Calculated properties

Within SevenNet-0 (machine-learned potential), tetragonal BaO2 (I4/mmm) is found to have a lowest optical phonon at the zone centre (negative if imaginary) of 162.7 cm⁻¹.